First-principles data

Mg4Ag2In (R-3m) | r²SCAN | conventional cell volume (hexagonal axes, Z = 3) 438.7 Å³
tetragonal Mg2CdZnSe4 (P-4m2, tetragonal) | MACE-MPA-0 (machine-learned potential) | cell volume V (8 atoms) 216.0 Å³
MgTiO3 (Pm-3m) | LDA+U | conventional cell volume (5 atoms) 54.03 Å³
AgPt2Cu (Pmmm) | r²SCAN | volume of the conventional unit cell 59.60 Å³ | number of atoms in the cell 4